Fe2CoPt6 [Fmmm]
functional: DFT (r2SCAN)
rigidity modulus: 90.6 GPa
tensile modulus: 241 GPa
Poisson coefficient: 0.33
ρ: 17.3 g/cc
incompressibility K: 234 GPa
elastic anisotropy index Aᵁ: 0.61

IrS2 [P-1]
functional: DFT (r2SCAN)
rigidity modulus: 32 GPa
tensile modulus: 77 GPa

ScHfPd2Al4 [Amm2, no. 38]
functional: DFT (r2SCAN)
rigidity modulus: 71.4 GPa
tensile modulus: 181 GPa
Poisson coefficient: 0.27
ρ: 6.67 g/cc
incompressibility K: 128 GPa
elastic anisotropy index Aᵁ: 0.46

W2O5 [P2/m]
functional: r2SCAN+U
rigidity modulus: 80 GPa
tensile modulus: 214 GPa